DFT results

r2SCAN predicts that CaPtGa2 (space group Cmcm, #63) has an average self-force constant of Ca of 78 N/m, an average self-force constant of Pt of 128 N/m and an average self-force constant of Ga of 91 N/m.
r2SCAN+rVV10 predicts that Ca4MgSe5 (space group R-3m, #166) has an average self-force constant of Ca of 86 N/m, an average self-force constant of Mg of 51 N/m and an average self-force constant of Se of 88 N/m.
r2SCAN gives KOH (space group P21/c, #14) an average self-force constant of K of 45 N/m, an average self-force constant of O of 290 N/m and an average self-force constant of H of 264 N/m.
r2SCAN gives Zr3Si (space group P42/n, #86) an average self-force constant of Zr of 127 N/m and an average self-force constant of Si of 151 N/m.
r2SCAN+rVV10 predicts that Mg5TeSe4 (space group I-4m2, #119) has an average self-force constant of Mg of 95 N/m, an average self-force constant of Te of 107 N/m and an average self-force constant of Se of 109 N/m.
r2SCAN+rVV10 gives ZnS2O6F2 (space group P-3) an average self-force constant of Zn of 142 N/m, an average self-force constant of S of 1311 N/m, an average self-force constant of O of 411 N/m and an average self-force constant of F of 227 N/m.
r2SCAN gives HgGa4As4S (space group R3m, #160) an average self-force constant of Hg of 74 N/m, an average self-force constant of Ga of 155 N/m, an average self-force constant of As of 177 N/m and an average self-force constant of S of 123 N/m.
r2SCAN gives ErTaO4 (space group P2/c) an average self-force constant of Er of 225 N/m, an average self-force constant of Ta of 595 N/m and an average self-force constant of O of 239 N/m.
r2SCAN+U gives Mn2In2O7 (space group Fd-3m) an average self-force constant of Mn of 451 N/m, an average self-force constant of In of 204 N/m and an average self-force constant of O of 224 N/m.
r2SCAN+U predicts that Rb2MnF5 (space group P4/mmm, #123) has an average self-force constant of Rb of 33 N/m, an average self-force constant of Mn of 435 N/m and an average self-force constant of F of 103 N/m.
r2SCAN+rVV10 gives KAmSe4 (space group P4/nbm, #125) an average self-force constant of K of 32 N/m, an average self-force constant of Am of 105 N/m and an average self-force constant of Se of 98 N/m.
r2SCAN gives α-ZnAl2S4 an average self-force constant of Zn of 108 N/m, an average self-force constant of Al of 147 N/m and an average self-force constant of S of 161 N/m.